Task: estimate the GFN1-xTB (tight binding) result for trigonal ordered In$_{0.25}$Al$_{0.75}$P$_{0.75}$As$_{0.25}$ in P3m1.
Answer: unit cell volume 181.3 Å³, number of atoms in the cell 8 and volume per atom 22.66 Å³

Q: What does PBEsol give for tetragonal HfTiN$_{2}$F$_{2}$ in P-4m2?
A: The volume of the conventional unit cell is 63.01 Å³, the number of formula units Z is 1 and the volume per atom is 10.50 Å³.

Task: estimate the r2SCAN result for orthorhombic MnPtO$_{4}$ in Fdd2.
Answer: cell volume 478.1 Å³, number of atoms in the cell 48 and volume per atom 9.960 Å³

Task: estimate the PBEsol result for monoclinic technetium dioxide.
Answer: unit-cell volume (Z = 4) 124.7 Å³

Q: What does rev-vdW-DF2 give for trigonal HgBiS$_{2}$ in P3m1?
A: The volume of the unit cell is 125.3 Å³ and the number of formula units Z is 1.

Q: What does rev-vdW-DF2 give for tetragonal ZrTa$_{2}$Hf$_{3}$ in P4/mmm?
A: The volume of the unit cell is 124.0 Å³ and the number of formula units Z is 1.

Task: estimate the PBEsol result for monoclinic Na$_{2}$LiCo$_{3}$O$_{6}$ in C2/m.
Answer: volume of the conventional unit cell (24 atoms) 213.3 Å³

Q: What does r2SCAN+U+rVV10 give for cubic MnInCl$_{3}$ in Pm-3m?
A: The unit cell volume (5 atoms) is 124.2 Å³.

Task: estimate the r2SCAN+rVV10 result for chalcopyrite BeSnAs$_{2}$ in I-42d.
Answer: unit cell volume (Z = 4) 352.6 Å³ and volume per atom 22.04 Å³

Task: estimate the r2SCAN result for cubic RhIrCuGe in F-43m.
Answer: unit-cell volume (16 atoms) 211.0 Å³

Task: estimate the AM05 result for wurtzite gallium antimonide.
Answer: cell volume V 114.9 Å³ and number of formula units Z 2

Task: estimate the r2SCAN+rVV10 result for monoclinic Tl$_{4}$SnSe$_{2}$S$_{2}$ in Cc.
Answer: cell volume 1066 Å³ and number of atoms in the cell 36

Task: estimate the PET-MAD-S 1.6 (machine-learned potential) result for monoclinic ordered Hf$_{0.5}$Ti$_{0.5}$Si in P2$_{1}$/m.
Answer: conventional cell volume 127.4 Å³ and number of atoms in the cell 8

Q: What does LDA give for tetragonal TaPt$_{2}$Ni in I-4m2?
A: The unit cell volume is 113.0 Å³ and the number of formula units Z is 2.

Q: What does r2SCAN give for rhombohedral Na$_{2}$Ca$_{3}$Ta$_{2}$O$_{9}$ in R32?
A: The cell volume (hexagonal axes, 48 atoms) is 672.5 Å³ and the volume per atom is 14.01 Å³.

Q: What does r2SCAN+rVV10 give for trigonal Sn$_{2}$SSe$_{2}$Te in P3m1?
A: The cell volume V is 161.6 Å³, the number of formula units Z is 1 and the volume per atom is 26.94 Å³.

Q: What does CHGNet 0.3.0+D3(BJ) (machine-learned potential) give for rhombohedral Ca$_{2}$CdTeO$_{6}$ in R3?
A: The conventional cell volume (hexagonal axes, 30 atoms) is 400.1 Å³.

Q: What does PBE give for tetragonal KYCr$_{2}$O$_{6}$ in P4/mmm?
A: The unit cell volume is 110.0 Å³ and the number of atoms in the cell is 10.

Task: estimate the r2SCAN result for KCuZrS3 in Cmcm.
Answer: cell volume (Z = 4) 518.9 Å³ and volume per atom 21.62 Å³

Q: What does PBE give for Li4Cl3Br in R-3m?
A: The unit-cell volume (hexagonal axes) is 431.7 Å³ and the number of formula units Z is 3.

Task: estimate the SG4 result for hexagonal CuAg$_{6}$Sb$_{2}$ in P-62m.
Answer: unit cell volume (Z = 1) 169.2 Å³ and volume per atom 18.80 Å³

Task: estimate the MACE-MPA-0 (machine-learned potential) result for perovskite lanthanum scandate.
Answer: conventional cell volume (20 atoms) 270.7 Å³

Q: What does r2SCAN give for tetragonal CdAlInS$_{4}$ in I-4?
A: The unit cell volume is 342.9 Å³ and the number of formula units Z is 2.

Task: estimate the PBE result for TiCo2Hg in Fm-3m.
Answer: unit-cell volume (Z = 4) 223.3 Å³ and volume per atom 13.96 Å³